First-principles data

[r2SCAN meta-GGA] Mg5Ni3O8 in I4/mmm, (110) surface: γ_surf = 1.12 J m-2